| Crystal | Symmetry | Functional | Result |
|---|---|---|---|
| CsTlTe | R3m, no. 160 | r²SCAN+rVV10 | unit-cell volume (hexagonal axes) 404.6 Å³; number of atoms in the cell 9 |
| BaPtZn3 | I4mm, no. 107 | HSE06 hybrid DFT | unit cell volume (10 atoms) 220.4 Å³ |
| BeCd2HgSe4 | Pmm2, no. 25 | WC | cell volume V 200.4 Å³; number of atoms in the cell 8 |
| SrMn(PO4)2 | C2/m, no. 12 | r²SCAN+U | cell volume V (24 atoms) 293.8 Å³ |
| Y5NiS4 | I4/m, no. 87 | r2SCAN meta-GGA | conventional cell volume (20 atoms) 429.3 Å³ |
| Cd2SbBr | I-42d | r2SCAN meta-GGA | unit cell volume 559.5 Å³; number of formula units Z 4 |
| TiCrRu2As2 | R3m | r2SCAN meta-GGA | volume of the unit cell (hexagonal axes, Z = 3) 288.5 Å³ |
| Fe2Ga | I4/mmm, no. 139 | r2SCAN meta-GGA | volume of the unit cell 74.46 Å³; number of formula units Z 2 |
| SrIrGe3 | I4mm, no. 107 | DFT-LDA | cell volume V (10 atoms) 196.3 Å³ |
| Ag3Rh3Ir6Al4 | Cm, no. 8 | r2SCAN meta-GGA | unit-cell volume 465.5 Å³; number of atoms in the cell 32 |
| Au2Ga2Te3Se | C2, no. 5 | r²SCAN+D3(BJ) | cell volume V 450.6 Å³; number of atoms in the cell 16 |
| C14 Laves phase NbFe2 | P63/mmc | revPBE+D3 | cell volume V 148.7 Å³; number of atoms in the cell 12; volume per atom 12.39 Å³ |
| BaFCl | P4/nmm, no. 129 | PET-MAD-S 1.6 (machine-learned potential) | volume of the conventional unit cell (6 atoms) 140.7 Å³; volume per atom 23.45 Å³ |
| LuMoN3 | Cmcm, no. 63 | PET-OMAD-S (machine-learned potential) | cell volume (20 atoms) 255.0 Å³ |
| Ca2MnNbO6 | P21/c | DFT (PBE) | volume of the conventional unit cell 236.2 Å³; number of atoms in the cell 20 |
| P2V2O7 | P2_1/c, no. 14 | PBE+U | unit cell volume 255.2 Å³; number of atoms in the cell 22 |
| NiCuAl2 | P2/m, no. 10 | DFT (PBEsol) | unit cell volume 50.65 Å³; number of atoms in the cell 4 |
| YAl3O6 | R-3, no. 148 | r2SCAN meta-GGA | volume of the conventional unit cell (hexagonal axes, Z = 3) 314.0 Å³; volume per atom 10.47 Å³ |
| beta-Sn | I41/amd | PET-OMAD-S (machine-learned potential) | unit cell volume 107.1 Å³; number of atoms in the cell 4 |
| AgAuSb2 | P-3m1 | r2SCAN meta-GGA | volume of the unit cell (4 atoms) 95.44 Å³ |
| KNa4CuO2Se | P4/mmm, no. 123 | N12 | unit-cell volume (Z = 1) 186.1 Å³; volume per atom 20.68 Å³ |
| Al2B2PAs3 | Cm, no. 8 | PET-OMat-S (machine-learned potential) | volume of the unit cell (Z = 2) 285.8 Å³ |
| Ga2AlP3 | I-4m2, no. 119 | SevenNet-l3i5 (machine-learned potential) | unit cell volume 249.6 Å³; number of formula units Z 2 |
| In4P3Sb | Amm2 | DFT-LDA | conventional cell volume 431.9 Å³; number of formula units Z 2 |
| K2TlAcO4 | P2/m | r2SCAN meta-GGA | volume of the unit cell 143.3 Å³; number of atoms in the cell 8 |
| AgCuHgCl4 | I-4, no. 82 | HSE06 hybrid DFT | cell volume (14 atoms) 393.1 Å³ |
| Y6Cu6InGe2 | C2/m, no. 12 | PET-OMat-S (machine-learned potential) | unit cell volume 607.2 Å³; number of atoms in the cell 30 |
| In2GeSe5 | P21/c | r²SCAN+rVV10 | unit-cell volume (32 atoms) 1076 Å³; volume per atom 33.63 Å³ |
| SrLaAgIn | F-43m | r2SCAN meta-GGA | cell volume V 486.9 Å³; number of formula units Z 4 |
| Ru3Ir5 | I-4m2, no. 119 | r2SCAN meta-GGA | volume of the unit cell 222.9 Å³; number of atoms in the cell 16 |
| RbNaCu4Cl4I2 | Pm | PET-MAD-S 1.6 (machine-learned potential) | unit cell volume (12 atoms) 310.3 Å³; volume per atom 25.86 Å³ |
| In2Al3AsBi4 | R3m, no. 160 | HISS | cell volume (hexagonal axes, 30 atoms) 956.2 Å³ |